formula	symmetry	case	theory	remark	result
Hg4Te3Se	#31	conduction electrons	HSE06+SOC	-	Seebeck coefficient (1e+18 cm⁻³ doping, 300 K) -96 μV/K; Seebeck coefficient (1e+19 cm⁻³ doping, 300 K) -44 μV/K
Ca3P2	C2/m	holes	HSE06+SOC	-	Seebeck coefficient (1e+18 cm⁻³ doping, 300 K) 602 μV/K; Seebeck coefficient (1e+19 cm⁻³ doping, 300 K) 404 μV/K; Seebeck coefficient (1e+20 cm⁻³ doping, 300 K) 210 μV/K; Seebeck coefficient (1e+21 cm⁻³ doping, 300 K) 41 μV/K
Ba3YInS6	#167	conduction electrons	HSE06+SOC	-	Seebeck coefficient (1e+18 cm⁻³ doping, 300 K) -430 μV/K; Seebeck coefficient (1e+19 cm⁻³ doping, 300 K) -241 μV/K; Seebeck coefficient (1e+20 cm⁻³ doping, 300 K) -114 μV/K
SrRh2Ge2	#139	conduction electrons	r2SCAN+SOC	The undoped crystal's own electrons and holes change the coefficient by 10 μV/K or more up to 10²¹ per cm³ at 300 K, up to 10²¹ at 600 K and up to 10²¹ at 900 K, and the second set's often at heavier doping and lower temperature too. Those values hang on the overlap, and on giving electrons and holes the same relaxation time	Seebeck coefficient (1e+18 cm⁻³ doping, 300 K) -1 μV/K; Seebeck coefficient (1e+19 cm⁻³ doping, 300 K) -1 μV/K; Seebeck coefficient (1e+20 cm⁻³ doping, 300 K) -1 μV/K; Seebeck coefficient (1e+21 cm⁻³ doping, 300 K) 0 μV/K
SrVAsO6	#163	conduction electrons	r2SCAN+SOC	-	Seebeck coefficient (1e+18 cm⁻³ doping, 300 K) -607 μV/K; Seebeck coefficient (1e+19 cm⁻³ doping, 300 K) -409 μV/K; Seebeck coefficient (1e+20 cm⁻³ doping, 300 K) -215 μV/K; Seebeck coefficient (1e+21 cm⁻³ doping, 300 K) -48 μV/K
matlockite-type PbIF	-	valence-band holes	r2SCAN+SOC	-	Seebeck coefficient (1e+18 cm⁻³ doping, 300 K) 498 μV/K; Seebeck coefficient (1e+19 cm⁻³ doping, 300 K) 304 μV/K; Seebeck coefficient (1e+20 cm⁻³ doping, 300 K) 141 μV/K; Seebeck coefficient (1e+21 cm⁻³ doping, 300 K) 92 μV/K
Sr3Ga3SbSi2O14	#150	conduction electrons	HSE06+SOC	-	Seebeck coefficient (1e+18 cm⁻³ doping, 300 K) -386 μV/K; Seebeck coefficient (1e+19 cm⁻³ doping, 300 K) -197 μV/K; Seebeck coefficient (1e+20 cm⁻³ doping, 300 K) -61 μV/K
Ga2Te3	#109	valence-band holes	HSE06+SOC	-	Seebeck coefficient (1e+18 cm⁻³ doping, 300 K) 372 μV/K; Seebeck coefficient (1e+19 cm⁻³ doping, 300 K) 189 μV/K; Seebeck coefficient (1e+20 cm⁻³ doping, 300 K) 78 μV/K; Seebeck coefficient (1e+21 cm⁻³ doping, 300 K) 33 μV/K